Task: estimate the DFT-r2SCAN result for Ti4MoCu (P4/mmm, No. 123).
Answer: unscreened plasma energy of the conduction electrons 4.36 eV, minimum Drude plasma frequency over polarization directions 3.01 eV, position of the lowest plasmon resonance 14.11 eV, plasmonic figure of merit −ε′/ε″ at 633 nm 0.15, opaque-surface solar absorptance α_sol 38 % and daylight transmittance of a 10 nm film 21 %

Q: What does r2SCAN+rVV10 give for Sr3Pt4Sb4 (Immm, No. 71)?
A: The mean Sr Bader volume is 19.2 Å^3, the mean Pt Bader volume is 27.5 Å^3 and the mean Sb Bader volume is 27.0 Å^3.